Computed values

crystal  space group  system  method  result
AgSn2  Fm-3m  with the lattice vectors of CuSn2  HSE06 hybrid DFT  frequency of the lowest Γ-point optical mode (negative values denote imaginary frequencies) 125.3 cm^-1
chalcopyrite ZnSiN2  -  -  PET-MAD-S 1.6 (machine-learned potential)  frequency of the lowest Γ-point optical mode (negative values denote imaginary frequencies) 186.9 cm^-1
ordered Al1.5In0.5S3  R3  with the lattice vectors of Sc3InS6  r2SCAN meta-GGA  frequency of the lowest Γ-point optical mode (negative values denote imaginary frequencies) 74.07 cm^-1; average ε_∞ 7.305; mean long-wavelength refractive index 2.703
SrMg2TeO6  R-3  under 2.5 GPa pressure  r2SCAN+D4  frequency of the lowest Γ-point optical mode (negative values denote imaginary frequencies) 103.8 cm^-1; average ε_∞ 3.181; mean long-wavelength refractive index 1.784; optical anisotropy Δn (n_e − n_o) 0.045
Sc2GeO5  Cmc2_1  -  HSE12  frequency of the lowest Γ-point optical mode (negative values denote imaginary frequencies) 71.01 cm^-1
GaInPSb  I212121  -  MACE-MPA-0 (machine-learned potential)  frequency of the lowest Γ-point optical mode (negative values denote imaginary frequencies) 59.54 cm^-1
Mg2CaI6  C2/m  -  HSE06+D3  frequency of the lowest Γ-point optical mode (negative values denote imaginary frequencies) 34.51 cm^-1
C40 WSi2  -  -  r2SCAN meta-GGA  frequency of the lowest Γ-point optical mode (negative values denote imaginary frequencies) 161.5 cm^-1
ordered InAs0.25P0.25Sb0.5  I-4  [001] axis strained uniaxially by -1%  MACE-MPA-0+D3(BJ) (machine-learned potential)  frequency of the lowest Γ-point optical mode (negative values denote imaginary frequencies) 41.44 cm^-1
SrMn2H6  P6/mmm  -  r2SCAN meta-GGA  frequency of the lowest Γ-point optical mode (negative values denote imaginary frequencies) 119.9 cm^-1
Mg4Pt3AuGa2  C2  (001)-plane biaxial strain: +3%, cell clamped out of plane  DFT (PBEsol)  frequency of the lowest Γ-point optical mode (negative values denote imaginary frequencies) 53.64 cm^-1
ordered In0.125Ga0.5Al0.375As  R3m  -  PET-OMat-S (machine-learned potential)  frequency of the lowest Γ-point optical mode (negative values denote imaginary frequencies) 28.75 cm^-1; orientation-averaged phonon thermal conductivity at 300 K 15.88 W m-1 K-1; lattice contribution to the thermal conductivity normal to the c axis at 300 K 19.37 W m-1 K-1; lattice thermal conductivity in the c direction at 300 K 8.916 W m-1 K-1; average lattice thermal conductivity of the isotopically pure crystal at 300 K 16.01 W m-1 K-1
Rb2AlH5  P4/mmm  with the lattice vectors of Cs2AlH5  r2SCAN meta-GGA  frequency of the lowest Γ-point optical mode (negative values denote imaginary frequencies) 52.08 cm^-1; average ε_∞ 2.686; mean long-wavelength refractive index 1.639; optical anisotropy Δn (n_e − n_o) 0.114
AgIn2Bi  R3m  -  SevenNet-0 (machine-learned potential)  frequency of the lowest Γ-point optical mode (negative values denote imaginary frequencies) 42.10 cm^-1
ordered HgSe0.75Te0.25  R3m  +2.4% biaxial strain parallel to (11-20)  Stillinger-Weber (force field)  frequency of the lowest Γ-point optical mode (negative values denote imaginary frequencies) 28.47 cm^-1
Ag2HgSiSe3Te  Cm  -  DFT-LDA  frequency of the lowest Γ-point optical mode (negative values denote imaginary frequencies) 18.38 cm^-1
SnSi3Ge4  P3m1  at 1 GPa  DFT (PBEsol)  frequency of the lowest Γ-point optical mode (negative values denote imaginary frequencies) 43.02 cm^-1
Ga3ScO6  R-3  -  MACE-MPA-0 (machine-learned potential)  frequency of the lowest Γ-point optical mode (negative values denote imaginary frequencies) 75.69 cm^-1
Li2PbI4  C2/m  -  r2SCAN meta-GGA  frequency of the lowest Γ-point optical mode (negative values denote imaginary frequencies) 27.57 cm^-1; average ε_∞ 4.134; mean long-wavelength refractive index 2.033
RbTaF3  Pm-3m  -  HSE06 hybrid DFT  frequency of the lowest Γ-point optical mode (negative values denote imaginary frequencies) 71.70 cm^-1
V2Mn3Au  P6_3/mmc  -  r2SCAN meta-GGA  frequency of the lowest Γ-point optical mode (negative values denote imaginary frequencies) 61.96 cm^-1
MgCN2  R-3m  +2% biaxial strain in the (0001) plane  r2SCAN meta-GGA  frequency of the lowest Γ-point optical mode (negative values denote imaginary frequencies) 250.6 cm^-1; average ε_∞ 3.187; mean long-wavelength refractive index 1.785; optical anisotropy Δn (n_e − n_o) 0.501
Zn4SSeTe2  P3m1  -  PBEsol+D3(BJ)  frequency of the lowest Γ-point optical mode (negative values denote imaginary frequencies) 29.13 cm^-1
CaIr2SiGe  I4mm  +2% biaxial strain in the (100) plane  PET-OMat-S (machine-learned potential)  frequency of the lowest Γ-point optical mode (negative values denote imaginary frequencies) 112.8 cm^-1